Compound & Space group & Case & Method & Result \\
\hline
Fe2(OH)3Cl & C2/m & - & r2SCAN+U & gap slope with pressure 33.6 meV/GPa; calculated gap slope with log volume -1.72 eV; calculated least direct gap slope with log volume -1.62 eV; log moment slope with log volume 0.04; hydrostatic bulk modulus 51.1 GPa \\
PNBrCl & Cm & 2 + 2 superlattice & PET-MAD-S 1.6+D3(BJ) (machine-learned potential) & volume 25 Å³ per atom \\
Zn$_2$SSe & I$\bar{4}$2d & - & MACE-MPA-0 (machine-learned potential) & lowest optical phonon at the zone centre (negative if imaginary) 74.83 cm⁻¹ \\
AgCO$_3$ & R$\bar{3}$c & - & HSE06 hybrid DFT & calculated band gap 0.0 eV \\
RuMnTa$_2$ & Fm$\bar{3}$m & - & r2SCAN meta-GGA & states at the Fermi level 0.71 per eV per atom \\
UNI & P4/nmm & freestanding sheet, 2 layers & BEEF-vdW & cleavage energy 0.2 J/m² \\
Ca$_3$TlI$_8$ & R$\bar{3}$m & - & r2SCAN+rVV10 & mean Bader charge (Tl) 0.67 e; mean Bader charge (Ca) 1.52 e; mean Bader charge (I) -0.65 e \\
Fe$_{0.25}$Zn$_{0.75}$Ta$_2$O$_6$ & P4$_2$/mnm & substitutionally disordered alloy & HSE06 hybrid DFT & calculated band gap 2.7 eV \\